Computed values

crystal  space group  theory  compression modulus [GPa]
P2Se  Cm  r²SCAN+rVV10  21
CuAl₅S₈ thiospinel  -  DFT (r2SCAN)  98